Computed values

According to DFT (r2SCAN), PtAg3 (space group P4/mmm) has a PDOS(EF) of platinum 5d orbitals per eV per atom of Pt of 0.44 and a PDOS(EF) of silver 4d orbitals per eV per atom of Ag of 0.056.
According to DFT (r2SCAN), the Pt-Cu-Ag-In compound PtCuAgIn (space group F-43m) has a PDOS(EF) of platinum 5d orbitals per eV per atom of Pt of 0.28, a PDOS(EF) of copper 3d orbitals per eV per atom of Cu of 0.11, a PDOS(EF) of silver 4d orbitals per eV per atom of Ag of 0.054, a PDOS(EF) of indium 5s orbitals per eV per atom of In of 0.083 and a PDOS(EF) of indium 5p orbitals per eV per atom of In of 0.43.
According to DFT (r2SCAN), the La-Pt-Cu compound LaPtCu (space group P-6m2) has a PDOS(EF) of lanthanum 5d orbitals per eV per atom of La of 0.89, a PDOS(EF) of lanthanum 4f orbitals per eV per atom of La of 0.076, a PDOS(EF) of platinum 5d orbitals per eV per atom of Pt of 0.18 and a PDOS(EF) of copper 3d orbitals per eV per atom of Cu of 0.099.
According to DFT (r2SCAN), the Sc-Mn-Al compound ScMn4Al8 (space group I4/mmm) has a PDOS(EF) of scandium 3d orbitals per eV per atom of Sc of 0.34, a PDOS(EF) of manganese 3d orbitals per eV per atom of Mn of 0.48 and a PDOS(EF) of aluminum 3p orbitals per eV per atom of Al of 0.11.